Calculated properties

With r2SCAN meta-GGA, we obtain for ZnGeF6 (No. 148) an electron Frohlich coupling of 3.41, an electron polaron binding of 187 meV, an electron polaron mass of 1.1 m_e and a mean longitudinal polar phonon of 52 meV.
With r2SCAN meta-GGA, we obtain for the (210) surface of K2TaWO6 (No. 225) a surface energy of 1.33 J/m².
Calculations on ScRu3Ga2 (No. 164) with r2SCAN meta-GGA yield a unscreened plasma energy of free electrons of 4.37 eV, a least unscreened plasma energy over polarisations of 3.47 eV, a lowest plasmon of 19.18 eV, a sunlight absorbed by an opaque piece of 44 %, a daylight through a 10 nm film of 35 % and a width of hyperbolic range of 0.00 eV.
Calculations on MnCo2Zn3 (No. 65) with PBEsol+DMFT yield a largest lasting moment of a d shell in the paramagnet of 3.122 μB and a largest instantaneous moment of a d shell of 3.326 μB.
Calculations on Rb4NiSbCl12 (Cmmm) with HSE06 hybrid DFT yield a sizes of the largest moments within atomic spheres (Ni) of 1.08 μB.
Calculations on a Ti interstitial (Ti_i) in a-Ta0.2857O0.7143 with HSE06 hybrid DFT (remark: this method missed its lab check; a learned potential made the glass) yield a standard deviation over sites of the vertical level above valence band (charge +4 to +3) of 0.35 eV, a standard deviation over sites of the vertical level above valence band (charge +3 to +4) of 0.38 eV and a standard deviation over sites of the vertical level above valence band (charge +2 to +3) of 0.45 eV.
With r2SCAN+rVV10, we obtain for NaTlIBr (No. 160) a quadrupole coupling size (Br) of 2.87 MHz and a highest NQR line (Br) of 1.44 MHz.
With r2SCAN+rVV10 with HSE06 band edges, we obtain for Se on As's site in Ba2MgAs2 (Cmc21) (site 4a at 0 0.44 0.8) a transition level above valence band (+1/0) of 1.44 eV and a transition level below conduction band (+1/0) of 0.02 eV.
Calculations on LiK2BiBr6 (No. 148) (on the lattice of LiK2BiCl6) with HISS (remark: without LO-TO splitting) yield a highest zone-center phonon of 302 cm⁻¹.
Calculations on BaCoOsO6 (No. 149) with r2SCAN+U yield a field gradient Vzz (Ba) of -7.20 ×10²¹ V/m², a field gradient's asymmetry (Ba) of 0.01, a quadrupole coupling size (Ba) of 41.1 MHz, a highest NQR line (Ba) of 20.5 MHz and a field gradient Vzz (Co) of 2.41 ×10²¹ V/m².
Calculations on Nd2MgRuO6 (No. 14) with r2SCAN and HSE06 yield an electronic permittivity of 4.75, an ionic permittivity of 12.3, a refractive index of 2.18, a birefringence of 0.024, a reflectance below the gap of 0.138 and an electronic polarisability of 16.0 Å³ per formula unit.
With r2SCAN meta-GGA, we obtain for CoPt8 (No. 139) (remark: without LO-TO splitting) a highest zone-center phonon of 187 cm⁻¹.